Computed values

r2SCAN with HSE06 band edges predicts that Cu on Ga's site in beta-Ga2O3 (C2/m) (site 4i at 0.34 0 0.19) (remark: further charges may be stable) has a zero-phonon line energy E_ZPL for capture of a hole by the defect with charge -1 of 2.65 eV, a relaxation energy E_rel (hole capture, initial charge -1) of 0.82 eV, an avg. phonon energy (h⁺ capture at q = -1) of 56 meV, a lower limit of the Huang-Rhys parameter for hole capture at q = -1 of 14.7, a classical barrier height Eb for nonradiative h⁺ capture at q = -1 of 1.01 eV and a luminescence band maximum for radiative capture of a hole by the defect with charge -1 of 1.82 eV.